DFT results

With r2SCAN+rVV10, we obtain for tetradymite-type Sb2Te2Se in R-3m an α$_V$/3 at 1000 K of 15.7 ×10⁻⁶ K⁻¹. Calculations on c-hafnium(IV) nitride with r2SCAN meta-GGA yield an α$_V$/3 at 100 K of 6.0 ×10⁻⁶ K⁻¹, an α$_V$/3 at 200 K of 8.6 ×10⁻⁶ K⁻¹, an α$_V$/3 at 300 K of 9.9 ×10⁻⁶ K⁻¹, an α$_V$/3 at 400 K of 10.6 ×10⁻⁶ K⁻¹, an α$_V$/3 at 500 K of 11.0 ×10⁻⁶ K⁻¹ and an α$_V$/3 at 700 K of 11.3 ×10⁻⁶ K⁻¹. With r2SCAN meta-GGA, we obtain for columbite-type magnesium niobate an α$_V$/3 at 100 K of 1.9 ×10⁻⁶ K⁻¹, an α$_V$/3 at 200 K of 4.8 ×10⁻⁶ K⁻¹, an α$_V$/3 at 300 K of 6.3 ×10⁻⁶ K⁻¹, an α$_V$/3 at 400 K of 7.1 ×10⁻⁶ K⁻¹, an α$_V$/3 at 500 K of 7.6 ×10⁻⁶ K⁻¹ and an α$_V$/3 at 700 K of 8.0 ×10⁻⁶ K⁻¹. Calculations on LaRhGe$_2$ (lanthanum rhodium germanide) in Cmcm, No. 63 with r2SCAN meta-GGA yield an α$_V$/3 at 100 K of 7.3 ×10⁻⁶ K⁻¹, an α$_V$/3 at 200 K of 9.5 ×10⁻⁶ K⁻¹, an α$_V$/3 at 300 K of 10.0 ×10⁻⁶ K⁻¹, an α$_V$/3 at 400 K of 10.2 ×10⁻⁶ K⁻¹, an α$_V$/3 at 500 K of 10.4 ×10⁻⁶ K⁻¹ and an α$_V$/3 at 700 K of 10.5 ×10⁻⁶ K⁻¹. Calculations on full-Heusler AlMnNi$_2$ with r2SCAN meta-GGA yield an α$_V$/3 at 1000 K of 11.1 ×10⁻⁶ K⁻¹ and an α$_V$/3 at 1300 K of 11.2 ×10⁻⁶ K⁻¹. Calculations on ZnAl2O4 spinel in Fd-3m with r2SCAN meta-GGA yield an α$_V$/3 at 1000 K of 8.4 ×10⁻⁶ K⁻¹ and an α$_V$/3 at 1300 K of 8.5 ×10⁻⁶ K⁻¹. With r2SCAN+U, we obtain for hübnerite (manganese tungstate) an α$_V$/3 at 1000 K of 9.2 ×10⁻⁶ K⁻¹ and an α$_V$/3 at 1300 K of 9.3 ×10⁻⁶ K⁻¹.